[PW91] bcc tungsten: density of states within about 0.4 eV of the Fermi energy = 0.478 states/eV per atom
[PET-OMAD-S (machine-learned potential)] B3 beryllium sulfide, uniaxial strain ε = -1.5% along [111]: mean atomic volume = 14 Å^3/atom
[r2SCAN+rVV10] LaCl9 (space group P3, trigonal): magnetic moment per atom = 0.0 μ_B/atom
[GGA-PBE] Sc2GaAlN4 (space group R3m, rhombohedral): mean atomic volume = 10 Å^3/atom
[PBE+D3(BJ)] TaWS2Se2 (space group P-6m2, hexagonal), neutral vacancy on the W sublattice (VW), calculated in a cell of 24 atoms: density of states within about 0.4 eV of the Fermi energy = 0.697 states/eV per atom
[r²SCAN] SrMg2SiH2 (space group P-3m1, trigonal): density ρ = 2.41 g/cc
[r²SCAN] LiThON (space group R-3m, rhombohedral): formation energy = -2.2 eV/atom
[GGA-PBEsol] VNbCS (space group R3m, rhombohedral): softest optical mode frequency at q = 0 (negative if unstable) = 204.8 cm^-1, phonon-limited in-plane resistivity ρab at 300 K = 20.39 μΩ cm, phonon-limited electrical resistivity ρc at 300 K = 66.84 μΩ cm, total EPC strength λ = 0.380, 300 K electron mean free path = 4.864 nm